We ran r2SCAN+U shifted to the HSE06 gap on Fe₅O₁₃P₃ (P2₁/m) and found that its index of refraction at 589 nm for light polarized 12° from the c-axis is 1.80, its refractive index n at 11° from [010] (λ = 589 nm) is 1.83 and its refractive index at 589 nm in a direction 3° from the a axis is 1.91.
We ran DFT-r2SCAN on SmPdAs (P63mc) (remark: metallic, and in good metals electrons carry most of the heat) and found that its K/G is 2.46, its longitudinal wave velocity is 4.30 km s⁻¹, its sound velocity vT (shear mode) is 2.21 km s⁻¹, its mean sound velocity vm is 2.47 km s⁻¹, its θ_Debye is 268 K and its κL,min is 0.64 W/m·K.
When PbSrLi₂Cl₆ (R3) is calculated with r2SCAN+rVV10, the shortest Li–Cl bond length is 2.46 Å, the shortest Sr–Cl bond length is 2.89 Å and the shortest Pb–Cl bond length is 2.90 Å.
We ran HSE06+SOC on Zn₅Te₄Se (P3m1) and found that its Seebeck tensor component Saa at 600 K without doping is -316 uV/K and its Seebeck tensor component Saa at 900 K without doping is -270 uV/K.
We ran r2SCAN+rVV10 on AgYSrTe₃ (Pnma) and found that its Ag phonon band center is 80 cm-1, its Sr phonon band center is 97 cm-1, its Y phonon band center is 131 cm-1 and its Te phonon band center is 100 cm-1.
We ran DFT-r2SCAN on Co₃ScSi₂ (P6/mmm) and found that its hyperbolic spectral bandwidth Δ(ħω) is 0.00 eV and its interband ε2 averaged over 800–2500 nm is 32.
We ran DFT-HSE06 on a Ca_Al center in amorphous Al₄₀O₆₀ (mean over sites) (remark: this method failed its lab check; a learned potential made the glass; the carrier often lies away from the defect) and found that its trap level Et − Ev (0/-1) is 1.30 eV and its trap depth Ec − Et (0/-1) is 4.16 eV.
We ran DFT-HSE06 on Cs3Nb2S11 (P21/c) and found that its theoretical min. direct gap is 2.41 eV and its theoretical band gap with SOC is 2.39 eV.
We ran DFT-r2SCAN on HfCr₃Cu₂Se₈ (R3̄m) and found that its DOS(EF) (with SOC) is 0.30 per eV per atom.
When SnHgCu₂Te₂S₂ (Fmm2) is calculated with r2SCAN+SOC (remark: The undoped crystal's own electrons and holes change the coefficient by 10 μV/K or more up to 10²⁰ per cm³ at 300 K, up to 10²⁰ at 600 K and up to 10²¹ at 900 K, and the second set's often at heavier doping and lower temperature too. Those values, of which some even have their sign reversed, hang on the overlap, and on giving electrons and holes the same relaxation time. r2SCAN can close a real gap. HSE06 gives these bands a gap of 0.23 eV), the thermoelectric power of the undoped crystal at 300 K with density-of-states scattering is -66 uV/K, the thermoelectric power of the undoped crystal at 600 K with density-of-states scattering is -74 uV/K and the thermoelectric power of the undoped crystal at 900 K with density-of-states scattering is -69 uV/K.
We ran DFT-r2SCAN on PtNi₂Sb (P4/mmm) and found that its magnitude of the Sb quadrupole coupling constant is 34.0 MHz and its position of the highest-frequency peak in the antimony NQR spectrum is 10.1 MHz.
We ran DFT-r2SCAN on Pt₆Co₂Fe (Fmmm) and found that its volume is 14.2 A^3/atom.
When In₃Zn₄MgBa₂ (P4̄m2) is calculated with DFT-r2SCAN, the barium 5p occupation number per atom is 6.0, the centroid of the occupied Ba 5p PDOS (EF = 0) is -13.59 eV, the zinc 3d occupation number per atom is 10, the centroid of the occupied Zn 3d PDOS (EF = 0) is -7.28 eV, the indium 5s occupation number per atom is 1.6 and the centroid of the occupied In 5s PDOS (EF = 0) is -5.39 eV.
When ScCuNaCl₆ (C2) is calculated with r2SCAN shifted to the HSE06 gap, the refractive index at 589 nm in a direction 43° from the a axis is 1.72, the index of refraction at 589 nm for light polarized 46° from the c-axis is 1.85 and the refractive index n along [010] at λ = 589 nm is 1.88.
When TcPbO₄I (C2/m) is calculated with r2SCAN+rVV10, the energy above the convex hull is 44 meV atom⁻¹, the crystal binding energy relative to isolated atoms is 4.55 eV per atom, the density ρ is 5.22 g cm⁻³ and the ΔHf (incl. SOC) is -1.281 eV per atom.
We ran PET-OMat-S (machine-learned potential) on RuIrSi₂ (Pmn2₁) (remark: without LO-TO splitting) and found that its highest Γ-point phonon frequency is 443 cm-1.
We ran r2SCAN+SOC on SnCu₂BaSe₄ (Ama2) (remark: The undoped crystal's own electrons and holes change the coefficient by 10 μV/K or more up to 10¹⁹ per cm³ at 900 K, and the second set's often at heavier doping and lower temperature too. Those values, of which some even have their sign reversed, hang on the gap, and on giving electrons and holes the same relaxation time. r2SCAN usually makes a gap too narrow) and found that its intrinsic charge-carrier density (ni, 600 K) is 3e+16 cm⁻³ and its intrinsic charge-carrier density (ni, 900 K) is 1.1e+18 cm⁻³.
When a Va_O center in La₂O₂Se (P3̄m1) is calculated with r2SCAN with HSE06 band edges (remark: further charges may be stable), the trap level Et − Ev (+2/+1) is 1.62 eV, the trap depth Ec − Et (+2/+1) is 1.76 eV, the trap level Et − Ev (+1/0) is 2.63 eV and the trap depth Ec − Et (+1/0) is 0.75 eV.
When SnB₂MoO₆ (R3̄) is calculated with OFR2, the D(E) averaged from about 0.2 eV below to about 0.2 eV above EF is 0.403 states/eV per atom, the degree of spin polarisation around EF is 100 % and the maximum local spin moment is 1.741 μ_B.
When CdCsP (P6₃/mmc) is calculated with r2SCAN+rVV10+SOC, the harmonic mean of the directional hole effective masses is 0.145 m_0.
We ran r2SCAN with HSE06 band edges on Mg on In's site in Ag2InAlO4 (P-3m1) and found that its trap level Et − Ev (0/-1) is 0.18 eV and its trap depth Ec − Et (0/-1) is 1.86 eV.
We ran r2SCAN+rVV10 on MgTl₃Na₃Cl₈ (R3̄m) and found that its shortest Mg–Cl bond length is 2.54 Å, its shortest Na–Cl bond length is 2.77 Å and its shortest Tl–Cl bond length is 3.16 Å.
When P-6m2 TaN(11-20) on I-42d SiO2(101) is calculated with r2SCAN+rVV10, the shortest interatomic distance across the interface is 1.73 Å.
We ran DFT-r2SCAN on Zr₂Sc₃S₈ (C2/m) and found that its volume is 21.7 A^3/atom.